compound; symmetry; method; remark; result
CoAg; Amm2; SCAN; another spin order may be lower; magnetic moment 1.78 μB/formula unit
Co5Ni; P4/mmm; r²SCAN+rVV10; -; magnetic moment 10.00 μB per formula unit